First-principles data

| Formula | Symmetry | Theory | Remark | Result |
|---|---|---|---|---|
| BiTeCl (bismuth telluride chloride) | P6$_{3}$mc, #186 | revPBE+D3 | - | unit cell volume 190.3 Å³; number of formula units Z 2 |
| Al$_{3}$As$_{4}$In | Pmm2, #25 | DFT-PBEsol | - | cell volume V (8 atoms) 192.8 Å³; volume per atom 24.11 Å³ |
| Cu$_{6}$MgO$_{8}$ | Fm$\bar{3}$m, #225 | DFT-r2SCAN | - | unit cell volume (Z = 4) 729.0 Å³; volume per atom 12.15 Å³ |
| Ag2CuAl | I-4m2 | MACE-MPA-0 (machine-learned potential) | - | unit cell volume (8 atoms) 124.8 Å³ |
| Ga$_{6}$LaPd | P4/mmm, #123 | DFT-r2SCAN | - | cell volume (8 atoms) 151.9 Å³; volume per atom 18.99 Å³ |
| Co$_{3}$F$_{12}$Rb$_{2}$ | P$\bar{1}$, #2 | r²SCAN+U | - | cell volume V 263.5 Å³; number of formula units Z 1; volume per atom 15.50 Å³ |
| Re2Al | I4/mmm | RPBE | - | unit cell volume 87.90 Å³; number of formula units Z 2; volume per atom 14.65 Å³ |
| FeSe$_{4}$Ta | Cmmm, #65 | PET-OMat-S (machine-learned potential) | not the ground state | unit cell volume (12 atoms) 255.7 Å³ |
| PdGa3Sn | P21/m | DFT-PBEsol | - | conventional cell volume 183.1 Å³; number of atoms in the cell 10; volume per atom 18.31 Å³ |
| Al$_{4}$NSb$_{3}$ | P$\bar{4}$3m, #215 | TPSS | - | unit cell volume 186.0 Å³; number of formula units Z 1 |
| Sn4SSe2Te | C2/m | r²SCAN+SOC | - | unit cell volume 443.4 Å³; number of atoms in the cell 16; volume per atom 27.71 Å³ |
| ZrTiO$_{4}$ (zirconium titanate) | I4$_{1}$/a, #88 | DFT-PBEsol | - | volume of the unit cell (24 atoms) 254.8 Å³ |